Simulation summary

[r2SCAN] Sc2MgAl9 (space group P4/mmm): EFG V_zz (Sc) = -0.09 ×10²¹ V/m², asymmetry parameter of the electric field gradient at Sc = 0.00, Sc NQCC (absolute value) = 0.460 MHz, highest NQR transition frequency for Sc = 0.099 MHz, EFG V_zz (Mg) = 0.44 ×10²¹ V/m², asymmetry parameter of the electric field gradient at Mg = 0.00
[r²SCAN+rVV10] cesium cadmium plutonium telluride CsCdPuTe3 (space group Cmcm): EFG V_zz (Cs) = 2.46 ×10²¹ V/m², asymmetry parameter of the electric field gradient at Cs = 0.34, Cs NQCC (absolute value) = 0.204 MHz, highest NQR transition frequency for Cs = 0.043 MHz, EFG V_zz (Cd) = -5.58 ×10²¹ V/m², asymmetry parameter of the electric field gradient at Cd = 0.30
[r2SCAN] intermetallic Ba3ZnGa2 (space group Cmmm): EFG V_zz (Zn) = 0.86 ×10²¹ V/m², asymmetry parameter of the electric field gradient at Zn = 0.19, Zn NQCC (absolute value) = 2.54 MHz, highest NQR transition frequency for Zn = 0.756 MHz, EFG V_zz (Ga) = 0.70 ×10²¹ V/m², asymmetry parameter of the electric field gradient at Ga = 0.52
[r2SCAN] CaY2Cu2AgIn3 (space group Amm2): EFG V_zz (Cu) = 4.31 ×10²¹ V/m², asymmetry parameter of the electric field gradient at Cu = 0.10, Cu NQCC (absolute value) = 22.9 MHz, highest NQR transition frequency for Cu = 11.5 MHz, EFG V_zz (Ag) = 3.93 ×10²¹ V/m², asymmetry parameter of the electric field gradient at Ag = 0.34
[r²SCAN+rVV10] rubidium silver barium iodide Rb2Ag2BaI6 (space group C2/m): EFG V_zz (Ba) = -4.75 ×10²¹ V/m², asymmetry parameter of the electric field gradient at Ba = 0.55, Ba NQCC (absolute value) = 27.1 MHz, highest NQR transition frequency for Ba = 14.2 MHz
[r2SCAN] ordered Hf0.75Ti0.25Ru (space group Pmmm): EFG V_zz (Ti) = -0.51 ×10²¹ V/m², asymmetry parameter of the electric field gradient at Ti = 0.38, Ti NQCC (absolute value) = 3.05 MHz, highest NQR transition frequency for Ti = 0.644 MHz
[r²SCAN+rVV10] gold tin telluride Au2SnTe (space group P21/m): EFG V_zz (Sn) = 17.8 ×10²¹ V/m², asymmetry parameter of the electric field gradient at Sn = 0.56, EFG V_zz (Te) = -21.4 ×10²¹ V/m², asymmetry parameter of the electric field gradient at Te = 0.23
[r²SCAN+rVV10] C6H16Ag2Br4N2 (space group P21/c): EFG V_zz (Ag) = 3.60 ×10²¹ V/m², asymmetry parameter of the electric field gradient at Ag = 0.27, EFG V_zz (N) = -1.63 ×10²¹ V/m², asymmetry parameter of the electric field gradient at N = 0.90, N NQCC (absolute value) = 0.806 MHz, highest NQR transition frequency for N = 0.786 MHz